Simulation summary

We ran r2SCAN on CsCaCuC4 (cesium calcium copper carbide) in I-4m2 and found that its total magnetic moment is 0.00 μB per formula unit. When the Fe-Co-Ni compound Fe6CoNi in Amm2 is calculated with PBEsol (remark: another spin order may be lower), the total spin moment per formula unit is 17.13 μB. We ran r2SCAN on VTcSi4 (vanadium technetium silicide) in P21/m and found that its net magnetic moment per f.u. is 0.00 Bohr magnetons. We ran r2SCAN on the Pt-Be-Al compound PtBe4Al in P-6m2 and found that its net magnetic moment is 0.00 μB/formula unit. We ran r2SCAN on europium(II) fluoride in P4/nmm (remark: the magnetic order is undecided) and found that its magnetic moment is 7.00 μB/formula unit. When Fe2Nb2O7 (iron niobium oxide) in C2/m is calculated with HSE06 (remark: other calculations of this phase find no net moment), the magnetic moment is 8.00 μB/formula unit. We ran r2SCAN+rVV10 on ZnCr2Te4 (zinc chromium telluride) in Fd-3m and found that its magnetic moment is 6.00 μB/formula unit. We ran r2SCAN on Mg2CoMnO5 (magnesium cobalt manganese oxide) in Ima2 and found that its magnetic moment per formula unit is 0.00 μB. We ran r2SCAN on Pb2NiMoO6 (lead nickel molybdenum oxide) in I4/m and found that its net magnetic moment is 0.00 μB/formula unit. We ran MS-B86bl on the Mg-Ta-Co compound MgTaCo2 in P4/mmm (remark: other calculations of this phase find no net moment) and found that its magnetic moment is 1.3 μB/formula unit. When KInPuCl5 (potassium indium plutonium chloride) in P-1 is calculated with r2SCAN+U, the net moment per formula unit is 5.00 μB. When SrMg14NiO16 (strontium magnesium nickel oxide) in P4/mmm is calculated with r2SCAN+U, the magnetic moment is 0.00 μB/formula unit. We ran r2SCAN on the La-Pb compound La4Pb3 in I-43d and found that its total magnetic moment per formula unit is 0.00 μB. We ran r2SCAN on YIr3B2 (yttrium iridium boride) in P6/mmm and found that its total spin moment per formula unit is 0.00 μB. We ran PBE+U on Mn3Co9O16 (manganese cobalt oxide) in P-4m2 (remark: another spin order may be lower) and found that its net magnetic moment is 1.99 μB per formula unit. We ran r2SCAN on ZnPd2SiO5 in P2221 and found that its total spin moment is 0.00 μB per formula unit. When MgBeTe2 (magnesium beryllium telluride) in P-4m2 is calculated with r2SCAN+rVV10, the total magnetic moment per formula unit is 0.00 μB. When RuCoGeSi in Pmn21 is calculated with PBEsol, the magnetic moment is 0.45 μB/formula unit. We ran r2SCAN+rVV10 on NaY2GaSe4 (sodium yttrium gallium selenide) in C2/m and found that its net moment is 0.00 μB/formula unit. We ran r2SCAN+rVV10 on cesium tin trichloride in R3c and found that its total spin moment is 0.00 μB/formula unit. We ran r2SCAN on Hf5Bi4 in I4/m and found that its total magnetic moment is 2.02 μB per formula unit. We ran r2SCAN on Zr2N (zirconium nitride) in I41/amd and found that its total spin moment per formula unit is 0.00 μB. We ran r2SCAN+rVV10 on famatinite-type Cu3AsSe4 and found that its total magnetic moment is 0.00 μB/formula unit. We ran PBE on the Cu-Pt-Ni compound Cu2PtNi in Cmmm and found that its total magnetic moment is 0.29 μB/formula unit.